Calculated properties

crystal; space group; system; theory; mean isomer shift against CaSnO3 or SnO2 [mm/s]
BaO12Sn4Sr3; Pm; 119Sn Mössbauer effect; DFT (r2SCAN); 0.04
O8SiSn6; P6_3mc; 119Sn Mössbauer effect; DFT (r2SCAN); 2.88